{"formula": "SnTi3O7", "sg": "P21/m", "xc": "r2SCAN", "theoretical least direct gap with spin-orbit coupling [eV]": 1.88}
{"formula": "Cs4Rb2SbAs", "sg": "P-6m2", "xc": "r²SCAN+rVV10", "theoretical least direct gap with spin-orbit coupling [eV]": 0.41}
{"formula": "Bi2AcK3S6", "sg": "C2/m", "xc": "r²SCAN+rVV10", "theoretical least direct gap with spin-orbit coupling [eV]": 2.06}
{"formula": "Hf4MgLa8O20", "sg": "Pm", "xc": "r2SCAN", "theoretical least direct gap with spin-orbit coupling [eV]": 1.11}
{"formula": "ReRbO4", "sg": "I41/a", "xc": "r2SCAN", "theoretical least direct gap with spin-orbit coupling [eV]": 4.70}
{"formula": "CoSbSe3", "sg": "Pnma", "xc": "r²SCAN+rVV10", "theoretical least direct gap with spin-orbit coupling [eV]": 0.67}
{"formula": "Ag5YTe4", "sg": "Immm", "xc": "r²SCAN+rVV10", "theoretical least direct gap with spin-orbit coupling [eV]": 0.25}
{"formula": "BiAgKF5", "sg": "C2/c", "xc": "r2SCAN", "theoretical least direct gap with spin-orbit coupling [eV]": 3.21}
{"formula": "PtAgLiF6", "sg": "P-31c", "xc": "r2SCAN", "theoretical least direct gap with spin-orbit coupling [eV]": 2.13}